Computed values

HSE06 predicts that RbTlMnCl4 in P21/m has a computed smallest valence-to-conduction band separation at the same k-point of 5.09 eV and a computed SOC-corrected band gap of 4.79 eV.